{"formula": "tetragonal MnAgCs2Cl6", "sg": "I4/mmm, tetragonal", "xc": "r²SCAN+U", "heat of formation [eV atom⁻¹]": -1.64}
{"formula": "NaGeI3", "sg": "Cmc21", "xc": "r²SCAN+rVV10", "frequency of the lowest Γ-point optical mode [1/cm]": -18, "max. Gamma-point phonon frequency (incl. LO/TO splitting) [1/cm]": 175}